According to r2SCAN+rVV10, Cs2PaBr5Cl (space group No. 107) has a valence-band separation E_v1 − E_v2 within the VBM spin channel of 2.39 eV and an absolute VBM↑–VBM↓ separation of 2.41 eV.

According to r²SCAN, copper iron tin selenide (space group No. 121) has a valence-band separation E_v1 − E_v2 within the VBM spin channel of 0.04 eV.

At the r2SCAN+U level, Li2TiVO4 (space group P2/m) shows a valence-band separation E_v1 − E_v2 within the VBM spin channel of 0.12 eV.

According to r²SCAN, Na2MnNp2S6 (space group No. 12) has a valence-band separation E_v1 − E_v2 within the VBM spin channel of 0.23 eV.

At the r2SCAN+U level, CrO(PO4) (space group No. 62) shows a valence-band separation E_v1 − E_v2 within the VBM spin channel of 0.01 eV.

According to r2SCAN+U, Co3B7O13I (space group R3c) has a valence-band separation E_v1 − E_v2 within the VBM spin channel of 0.01 eV.

According to r²SCAN, Cs3IrF7 (space group No. 127) has a valence-band separation E_v1 − E_v2 within the VBM spin channel of 0.00 eV and an absolute VBM↑–VBM↓ separation of 0.30 eV.

At the r2SCAN+U level, LiMgCrO4 (space group No. 63) shows a valence-band separation E_v1 − E_v2 within the VBM spin channel of 0.00 eV.